formula & symmetry & theory & result \\
\hline
CuMnPO4 & Cmcm & r2SCAN+U & unit cell volume 304.1 Å³; number of formula units Z 4 \\
BeNaAgF$_{4}$ & P6$_{3}$ & PBEsol & unit cell volume (14 atoms) 186.7 Å³ \\
Ir2BC & P-6m2 & PBEsol & unit cell volume 170.1 Å³; number of atoms in the cell 16 \\
Ge3C5 & P-43m & GFN1-xTB (tight binding) & unit cell volume 82.85 Å³; number of formula units Z 1; volume per atom 10.36 Å³ \\
Y3Pa4C10 & I4/mmm & r2SCAN & unit cell volume (34 atoms) 522.6 Å³; volume per atom 15.37 Å³ \\
MoTaC$_{2}$ & P$\bar{3}$m1 & r2SCAN & unit cell volume (Z = 1) 44.35 Å³ \\
InSbO$_{4}$ & Cmmm & r2SCAN+rVV10 & unit cell volume (12 atoms) 146.9 Å³ \\
Ni$_{2}$Mg$_{3}$La$_{3}$ & C2/m & r2SCAN & unit cell volume (Z = 2) 403.8 Å³; volume per atom 25.24 Å³ \\